First-principles data

HSE06 + SOC run on zirconium rhodium phosphide ZrRhP [Pnma] finished: intrinsic Saa(300 K) = 24 μV/K, intrinsic Saa(600 K) = 14 μV/K, intrinsic Saa(900 K) = 3 μV/K, undoped b-axis Seebeck coefficient at 300 K = 26 μV/K, undoped b-axis Seebeck coefficient at 600 K = 1 μV/K, undoped b-axis Seebeck coefficient at 900 K = -19 μV/K
HSE06 + SOC run on Sn5SeS4 [C2/m] finished: intrinsic thermopower at 300 K = -44 μV/K, intrinsic thermopower at 600 K = -26 μV/K, intrinsic thermopower at 900 K = -14 μV/K
r2SCAN + SOC run on PtSnO4 [I41md] (remark: The undoped crystal's own electrons and holes change the coefficient by 10 μV/K or more up to 10¹⁸ per cm³ at 900 K, and the second set's often at heavier doping and lower temperature too. Those values hang on the gap, and on giving electrons and holes the same relaxation time. r2SCAN usually makes a gap too narrow. HSE06 gives these bands a gap of 2.63 eV) finished: intrinsic thermopower at 900 K = -577 μV/K
r2SCAN + SOC run on Hf2TiPd4As4 [Pm] (remark: The undoped crystal's own electrons and holes change the coefficient by 10 μV/K or more up to 10²⁰ per cm³ at 300 K, up to 10²¹ at 600 K and up to 10²¹ at 900 K, and the second set's often at heavier doping and lower temperature too. Those values hang on the overlap, and on giving electrons and holes the same relaxation time. r2SCAN can close a real gap. HSE06 gives these bands no gap) finished: thermopower S (undoped, best-conducting direction, 300 K) = 3 μV/K, thermopower S (undoped, best-conducting direction, 600 K) = 31 μV/K, thermopower S (undoped, best-conducting direction, 900 K) = 47 μV/K, zero-doping Seebeck coefficient at 300 K in the second most conductive principal direction = 10 μV/K, zero-doping Seebeck coefficient at 600 K in the second most conductive principal direction = 17 μV/K, zero-doping Seebeck coefficient at 900 K in the second most conductive principal direction = 23 μV/K